KMnTiCl₆ [C2/c, monoclinic] by r²SCAN+U+rVV10 -> valence band effective density of states N_v at 300 K 4.4e+20 cm⁻³, spacing between the uppermost valence band and the next one of like spin 0.00 eV, separation of the valence-band edges of the two spin channels 1.90 eV
CaMnF₆ [R3̄, rhombohedral] by r²SCAN+U -> valence band effective density of states N_v at 300 K 1e+21 cm⁻³, spacing between the uppermost valence band and the next one of like spin 0.01 eV, separation of the valence-band edges of the two spin channels 0.35 eV
CmSiS₃ [P2₁/c, monoclinic] by DFT-r2SCAN -> valence band effective density of states N_v at 300 K 2.1e+19 cm⁻³, spacing between the uppermost valence band and the next one of like spin 0.26 eV, separation of the valence-band edges of the two spin channels 0.10 eV
Ce₂HfSe₅ [Pnma, orthorhombic] by DFT-r2SCAN -> valence band effective density of states N_v at 300 K 3.1e+20 cm⁻³, spacing between the uppermost valence band and the next one of like spin 0.00 eV, separation of the valence-band edges of the two spin channels 0.37 eV
MgV₄O₁₀ [P1̄, triclinic] by r²SCAN+U -> valence band effective density of states N_v at 300 K 1.9e+20 cm⁻³, spacing between the uppermost valence band and the next one of like spin 0.07 eV, separation of the valence-band edges of the two spin channels 1.55 eV
K₂InVF₆ [P1̄, triclinic] by r²SCAN+U -> valence band effective density of states N_v at 300 K 6.7e+20 cm⁻³, spacing between the uppermost valence band and the next one of like spin 0.00 eV, separation of the valence-band edges of the two spin channels 0.71 eV
RbPuO(PO4) [C2/c] by DFT-r2SCAN -> valence band effective density of states N_v at 300 K 8.1e+20 cm⁻³, spacing between the uppermost valence band and the next one of like spin 0.17 eV, separation of the valence-band edges of the two spin channels 1.47 eV
NaNpH₂Cl₈ [P1̄, triclinic] by r²SCAN+rVV10 -> valence band effective density of states N_v at 300 K 4.5e+20 cm⁻³, spacing between the uppermost valence band and the next one of like spin 0.29 eV, separation of the valence-band edges of the two spin channels 0.86 eV
C₁₆H₂₀Cl₂CuN₄O₁₀ [P1̄, triclinic] by r²SCAN+rVV10 -> valence band effective density of states N_v at 300 K 5.9e+20 cm⁻³, spacing between the uppermost valence band and the next one of like spin 0.65 eV, separation of the valence-band edges of the two spin channels 0.60 eV
MgTi2(PO4)3 [R-3c] by r²SCAN+U -> valence band effective density of states N_v at 300 K 3e+20 cm⁻³, spacing between the uppermost valence band and the next one of like spin 0.00 eV, separation of the valence-band edges of the two spin channels 2.75 eV
YPaV2O8 [I-4m2] by DFT-r2SCAN -> valence band effective density of states N_v at 300 K 3.5e+20 cm⁻³, spacing between the uppermost valence band and the next one of like spin 0.11 eV
Na₂CrTi₂S₆ [C2/m, monoclinic] by DFT-r2SCAN -> valence band effective density of states N_v at 300 K 1.5e+20 cm⁻³, spacing between the uppermost valence band and the next one of like spin 0.81 eV, separation of the valence-band edges of the two spin channels 0.87 eV
Ac₂NiNpO₈ [P1̄, triclinic] by r²SCAN+U -> valence band effective density of states N_v at 300 K 2.5e+20 cm⁻³, spacing between the uppermost valence band and the next one of like spin 0.21 eV, separation of the valence-band edges of the two spin channels 0.10 eV
Li₂AmF₆ [P3̄1m, trigonal] by DFT-r2SCAN -> valence band effective density of states N_v at 300 K 5e+20 cm⁻³, spacing between the uppermost valence band and the next one of like spin 0.29 eV, separation of the valence-band edges of the two spin channels 2.15 eV
Cs₄(O₂)₆Cl [Im3̄, cubic] by DFT-r2SCAN -> valence band effective density of states N_v at 300 K 1.2e+20 cm⁻³, spacing between the uppermost valence band and the next one of like spin 0.00 eV, separation of the valence-band edges of the two spin channels 0.42 eV
Ba₂Cu₂F₇ [P1̄, triclinic] by DFT-r2SCAN -> valence band effective density of states N_v at 300 K 8.7e+20 cm⁻³, spacing between the uppermost valence band and the next one of like spin 1.01 eV, separation of the valence-band edges of the two spin channels 1.20 eV